Simulation summary

Th2RuC2 (I4/mmm) / r²SCAN / cell volume 182.9 Å³ / number of atoms in the cell 10 / volume per atom 18.29 Å³
rhombohedral germanium monotelluride / GGA-PBEsol / volume of the unit cell (hexagonal axes) 157.2 Å³ / number of atoms in the cell 6